amorphous TiO2, interstitial N, mean over sites by r2SCAN meta-GGA (remark: the same calculation in HSE06 failed its lab check; a learned potential made the glass) => ε(-3/0) − Ev 2.23 eV
orthorhombic Sr₂ZnO₃ (space group Pnma), Zn self-interstitial by HSE06 hybrid DFT (remark: further charges may be stable) => ε(+1/+2) − Ev 3.31 eV, Ec − ε(+1/+2) 0.98 eV, ε(0/+1) − Ev 3.71 eV, Ec − ε(0/+1) 0.59 eV
scheelite-type calcium tungstate, Nb replacing W by HSE06 hybrid DFT (remark: further charges may be stable) => ε(-1/+1) − Ev 1.35 eV, Ec − ε(-1/+1) 4.34 eV
monoclinic Hg₂P₃Cl (space group C2/c), vacant Cl site by HSE06 hybrid DFT => ε(-1/+1) − Ev 1.26 eV, Ec − ε(-1/+1) 0.49 eV
monoclinic LiAuF₄ (lithium tetrafluoroaurate) (space group C2/c), Cl replacing F, 8f site at (0.13, 0.34, 0.18) by r2SCAN with HSE06 band edges => ε(0/+1) − Ev 1.09 eV, Ec − ε(0/+1) 3.25 eV
monoclinic Cu₂MgSiSe₃S (space group Cm), vacant S site by DD-RSH-CAM => ε(0/+2) − Ev 0.90 eV, Ec − ε(0/+2) 1.96 eV
Sr2MgAs2 (space group Cmc21), Pm on Sr's site, site 4a at 0 0.04 0 by r2SCAN+rVV10 with HSE06 band edges (remark: 4f levels left out) => ε(0/+1) − Ev 1.82 eV, Ec − ε(0/+1) 0.03 eV
GeAsSe (space group C2/m), N on Se's site by r2SCAN+rVV10 with HSE06 band edges => ε(-1/0) − Ev 0.21 eV, Ec − ε(-1/0) 0.88 eV